DFT results

Task: estimate the r2SCAN+U result for CeUO4 (R-3m).
Answer: average Ce Bader charge 2.20 e, average U Bader charge 2.85 e and average O Bader charge -1.26 e

Task: estimate the r2SCAN meta-GGA result for Mn2CrSe4 (P-1).
Answer: average Mn Bader charge 1.16 e, average Cr Bader charge 1.24 e and average Se Bader charge -0.89 e

Task: estimate the r2SCAN meta-GGA result for Ti8O2N3 (C2/m).
Answer: average Ti Bader charge 1.11 e, average O Bader charge -1.51 e and average N Bader charge -1.95 e

Task: estimate the r2SCAN+rVV10 result for C3H4N4Na2O7 (C2/c).
Answer: average Na Bader charge 0.90 e, average C Bader charge 0.92 e, average O Bader charge -0.88 e, average N Bader charge -0.22 e and average H Bader charge 0.62 e

Task: estimate the r2SCAN meta-GGA result for AgAu5Sn (C2/c).
Answer: average Ag Bader charge 0.29 e, average Au Bader charge -0.24 e and average Sn Bader charge 0.89 e

Task: estimate the r2SCAN meta-GGA result for Ba3ZrOs2O9 (P63/mmc).
Answer: average Ba Bader charge 1.60 e, average Zr Bader charge 2.57 e, average Os Bader charge 1.90 e and average O Bader charge -1.24 e

Q: What does r2SCAN meta-GGA give for Sr2PdZn2 (C2/m)?
A: The average Sr Bader charge is 1.28 e, the average Pd Bader charge is -1.27 e and the average Zn Bader charge is -0.64 e.

Task: estimate the r2SCAN meta-GGA result for Zr3PtS (Cmcm).
Answer: average Zr Bader charge 1.43 e, average Pt Bader charge -2.50 e and average S Bader charge -1.78 e

Task: estimate the r2SCAN meta-GGA result for Mg2NbRh5B2 (P4/mbm).
Answer: average Mg Bader charge 1.64 e, average Nb Bader charge 1.26 e, average Rh Bader charge -0.88 e and average B Bader charge -0.06 e

Q: What does r2SCAN meta-GGA give for Sr2RuZnN (P4/mmm)?
A: The average Sr Bader charge is 1.32 e, the average Ru Bader charge is -0.37 e, the average Zn Bader charge is -0.87 e and the average N Bader charge is -1.41 e.

Task: estimate the r2SCAN meta-GGA result for KCd2GaO4 (I-42m).
Answer: average K Bader charge 0.82 e, average Cd Bader charge 1.23 e, average Ga Bader charge 1.88 e and average O Bader charge -1.29 e

Task: estimate the r2SCAN+rVV10 result for Rb3LaU2S6 (C2/m).
Answer: average Rb Bader charge 0.79 e, average La Bader charge 1.88 e, average U Bader charge 1.94 e and average S Bader charge -1.36 e

Q: What does r2SCAN meta-GGA give for Cu4Zn3 (R-3)?
A: The average Cu Bader charge is -0.14 e and the average Zn Bader charge is 0.18 e.

Q: What does r2SCAN+rVV10 give for C15H12N4O (P-1)?
A: The average C Bader charge is 0.28 e, the average H Bader charge is 0.07 e, the average O Bader charge is -1.17 e and the average N Bader charge is -0.99 e.

Q: What does r2SCAN meta-GGA give for GdNi3 (R-3m)?
A: The average Gd Bader charge is 1.38 e and the average Ni Bader charge is -0.46 e.

Task: estimate the r2SCAN meta-GGA result for Ca3CuAl4 (Pmmn).
Answer: average Ca Bader charge 1.34 e, average Cu Bader charge -1.95 e and average Al Bader charge -0.52 e